r2SCAN meta-GGA gives Ge2 Sr1 Zn2 (I4/mmm) a nearest neighbours (Zn–Zn) of 2.47 Å, a nearest neighbours (Zn–Ge) of 2.61 Å and a nearest neighbours (Sr–Zn) of 3.36 Å.
r²SCAN+rVV10 gives I12 K2 La6 Os1 (P21/c) a nearest neighbours (La–Os) of 2.78 Å, a nearest neighbours (La–I) of 3.19 Å and a nearest neighbours (K–I) of 3.49 Å.